Computed values

As3IS6 (#2) | r2SCAN+D4 | magnetic moment 0.00 μB per formula unit
Co6CrMn3Nb2 (#12) | hybrid DFT (HSE06) (remark: another spin order may be lower) | net magnetic moment 19.28 μB per formula unit
Br6Cd3Sb2 (#166) | vdW-DF3-opt2 | total magnetic moment 0.00 μB per formula unit
CdInNi3S2 (#166) | DFT (r2SCAN) | total magnetic moment per formula unit 0.00 μB
Ga2InSr8 (#44) | DFT (r2SCAN) | magnetic moment per formula unit 1.0 μB
FeMnNi6 (#123) | WC | net moment per formula unit 9.78 μB
FeNi3S4 (#215) | WC | magnetic moment per formula unit 0.45 μB
FeAl (Pm-3m) | optB86b-vdW (remark: doubtful: the cell isn't fully relaxed; other calculations of this phase find no net moment) | magnetic moment per formula unit 0.66 μB
lithium platinate (#12) | DFT (PBE) | net magnetic moment per formula unit 0.00 μB
MnNi4O8Zn3 (#12) | DFT (r2SCAN) (remark: another spin order may be lower) | net moment 5.01 μB/formula unit
FeS6Sc5 (#162) | PBEsol+SOC (remark: not the ground state) | total spin moment per formula unit 2.10 μB
C40 TaSi2 (P6422) | revTPSS | net moment 0.00 μB per formula unit
Pt9Sc2Ta (#123) | DFT (r2SCAN) | total magnetic moment 0.00 μB/formula unit
Co3SnZn2 (#164) | DFT (PBE) | total magnetic moment 0.00 μB per formula unit
BaCuNd3Te4 (#160) | DFT (r2SCAN) (remark: 4f moments left out) | magnetic moment per formula unit 0.00 μB
Rh2Co8Ni (C2/m) | DFT (PBEsol) (remark: another spin order may be lower) | magnetic moment 15.23 μB/formula unit
β-thallium(I) orthovanadate (#44) | DFT (PBE) | total magnetic moment 0.00 μB per formula unit
La2InGa2 (Pbam) | DFT (r2SCAN) | net moment 0.00 μB/formula unit
Sr4NiAu (Pmc21) | DFT (r2SCAN) | net moment 0.00 μB per formula unit
Zn2CrS4 (Pnnm) | r2SCAN+rVV10 | magnetic moment per formula unit 2.00 μB
Ba6Ga2O8(O2) (I4/m) | DFT (r2SCAN) | magnetic moment 0.00 μB per formula unit
Cu3Ni5W (#25) | DFT (r2SCAN) | magnetic moment 0.00 μB per formula unit
Au4LiY (#216) | DFT (r2SCAN) | net magnetic moment per formula unit 0.00 μB
FeI4 (I-42m) | r2SCAN+D3(BJ) (remark: another spin order may be lower) | net magnetic moment per formula unit 4.01 μB